formula & space group & system & method & CO adsorption energy (RPA) [eV] \\
\hline
tetragonal ReIrAl3 intermetallic & No. 141 & (001) surface, sites: 2 & RPA, on RPBE's structures & -0.42 \\